{"formula": "Sr2Pt", "sg": "C2/m", "xc": "r2SCAN+rVV10", "Pt 5d orbital occupancy per atom": 9.5, "DOS-weighted average of E − E_F over occupied Pt 5d states [eV]": -2.84}
{"formula": "PtNO2F6", "sg": "Cmmm", "xc": "r2SCAN-L", "density of electronic states g(E) within roughly 0.2 eV on either side of the Fermi level [states/eV per atom]": 0.627, "degree of spin polarisation around E_F [%]": -85.02, "maximum local spin moment [μ_B]": 0.410}